{"compound": "Mg2Cd8Sb3As17", "space_group": "C2", "system": "(10-2) surface", "method": "r2SCAN+rVV10", "remark": "perhaps lowered by a distortion", "surface energy [J/m2]": 0.73}
{"compound": "Pmc21 AlGaN2(100) [wurtzite (11-20)] on Pna21 CdP2(100)", "method": "r2SCAN+rVV10 with HSE06 band edges", "valence offset (film less substrate) [eV]": -1.55, "conduction offset (film less substrate) [eV]": 0.722}
{"compound": "orthorhombic HfSe3", "space_group": "Cmcm", "method": "r2SCAN + spin-orbit coupling", "valence spin splitting [meV]": 0.00, "valence spin splitting coefficient α [eV Å]": 0.00, "conduction spin splitting [meV]": 0.00, "conduction spin splitting coefficient α [eV Å]": 0.00}
{"compound": "Ta3V", "space_group": "R-3m", "method": "DFT-r2SCAN", "net moment [μB/atom]": 0.00}
{"compound": "orthorhombic CuCs2As", "space_group": "Cmcm", "method": "DFT-HSE06", "calculated band gap [eV]": 1.66}
{"compound": "monoclinic InTeF", "space_group": "P2_1/m", "method": "r2SCAN+rVV10", "hole mass (along b) [m_e]": 0.15, "hole mass (at 17° from the normal to the ab plane) [m_e]": 1.1, "hole mass (at 17° from a) [m_e]": 5.5}
{"compound": "KZn4Sb3O12", "space_group": "R3", "method": "DFT-r2SCAN", "electronic permittivity": 3.74, "lowest optical vibration at Γ [cm⁻¹]": 76, "highest vibration at Γ, with the longitudinal shift [cm⁻¹]": 722}
{"compound": "tetragonal Ni4CaSbP2", "space_group": "P4/mmm", "method": "DFT-r2SCAN", "resistivity times mean free path along worst axis [×10⁻¹⁶ Ω m²]": 11.8}